First-principles data

Within r²SCANh, Sc$_2$Co in I4/mcm (remark: in its own antiferromagnetic order) is found to have a net moment per formula unit of 0.00 μB.
Co$_4$B$_6$O$_{13}$ in I-43m was studied in r²SCAN+U, where its net moment per formula unit equals 0.00 μB.
CaSc4B4ON2 in P-3m1 was studied in r2SCAN, where its net moment per formula unit equals 0.00 μB.
Within r2SCAN, Cu$_5$GaO$_4$ in R-3m is found to have a net moment per formula unit of 0.00 μB.
BiRhO$_3$ in Cmcm was studied in SCAN, where its net moment per formula unit equals 0.00 μB.
Within r2SCAN, Ti3Co20B6 in Fm-3m is found to have a net moment per formula unit of 23.44 μB.
YPd$_4$Si$_2$ in Pnma was studied in r2SCAN, where its net moment per formula unit equals 0.00 μB.
Hf$_2$CrN in R-3m was studied in r2SCAN (remark: another spin order may be lower), where its net moment per formula unit equals 3.95 μB.